Simulation summary

Calculations on HfMoN2 (P-6m2) with DFT-PBEsol yield a unit cell volume of 42.21 Å³, a number of formula units Z of 1 and a volume per atom of 10.55 Å³.